Crystal	Space group	System	Theory	Remark	Result
Cu2MgSiSe4	Pmn21	Al on Mg's site	r2SCAN with HSE06 band edges	-	zero-phonon line (ZPL) for hole capture at q = 0 1.86 eV; relaxation energy E_rel (hole capture, initial charge 0) 0.21 eV; average phonon energy for hole capture in charge state 0 28 meV; lower limit of the Huang-Rhys parameter for hole capture at q = 0 7.5; classical nonradiative hole-trapping barrier (defect charge 0 before capture) 3.17 eV; Eem (radiative h⁺ capture, initial charge 0) 1.65 eV
Ag2SnGeS4	Pmn21	Ge on Sn's site	r2SCAN with HSE06 band edges	-	zero-phonon line (ZPL) for hole capture at q = -2 1.45 eV; relaxation energy E_rel (hole capture, initial charge -2) 0.69 eV; average phonon energy for hole capture in charge state -2 16 meV; lower limit of the Huang-Rhys parameter for hole capture at q = -2 43.9; classical nonradiative hole-trapping barrier (defect charge -2 before capture) 0.21 eV; Eem (radiative h⁺ capture, initial charge -2) 0.76 eV
cubic Y2O3	Ia-3	Si on O's site	HSE06 hybrid DFT	-	zero-phonon line (ZPL) for hole capture at q = +3 3.31 eV; average phonon energy for hole capture in charge state +3 54 meV; Eem (radiative h⁺ capture, initial charge +3) 2.38 eV
orthorhombic distrontium silicide	-	nickel on the strontium site, site 4c at 0.15 0.25 0.58	r2SCAN with HSE06 band edges	further charges may be stable	zero-phonon line (ZPL) for hole capture at q = +1 0.44 eV; relaxation energy E_rel (hole capture, initial charge +1) 0.14 eV; average phonon energy for hole capture in charge state +1 17 meV; lower limit of the Huang-Rhys parameter for hole capture at q = +1 8.7; classical nonradiative hole-trapping barrier (defect charge +1 before capture) 0.15 eV; Eem (radiative h⁺ capture, initial charge +1) 0.29 eV
Bi4V2O11	P-1	interstitial V	r2SCAN with HSE06 band edges	further charges may be stable	zero-phonon line (ZPL) for hole capture at q = +4 2.16 eV; relaxation energy E_rel (hole capture, initial charge +4) 0.73 eV; average phonon energy for hole capture in charge state +4 76 meV; lower limit of the Huang-Rhys parameter for hole capture at q = +4 9.6; Eem (radiative h⁺ capture, initial charge +4) 1.43 eV
cubic SrTiO3	Pm-3m	Ru on Sr's site	HSE06 hybrid DFT	The perfect crystal gains by a distortion that a defect or a carrier set off in the larger supercell, so it is probably unstable at 0 K, and these numbers are for the undistorted form	zero-phonon energy for electron capture at a centre of charge +2 1.69 eV; reorganization energy for electron capture by the q = +2 defect 0.95 eV; avg. phonon energy (e⁻ capture at q = +2) 73 meV; classical energy barrier to non-radiative electron capture by the defect in charge state +2 0.14 eV; peak photon energy emitted if electron capture by the +2 charge state is radiative 0.74 eV; luminescence band width at 300 K for capture of an electron by the defect with charge +2 0.66 eV
orthorhombic Mg3ZnO4	Pmmm, No. 47	nitrogen on the oxygen site, site 2s at 0.5 0 0.24	r2SCAN with HSE06 band edges	-	zero-phonon energy for electron capture at a centre of charge 0 3.04 eV
La3BeAlS7	P63	La on Al's site	r2SCAN with HSE06 band edges	-	zero-phonon line (ZPL) for hole capture at q = -2 2.51 eV; relaxation energy E_rel (hole capture, initial charge -2) 0.46 eV; average phonon energy for hole capture in charge state -2 40 meV; classical nonradiative hole-trapping barrier (defect charge -2 before capture) 2.25 eV; Eem (radiative h⁺ capture, initial charge -2) 2.04 eV; photoluminescence linewidth at 300 K for recombination of a valence-band hole with the defect in charge state -2 0.40 eV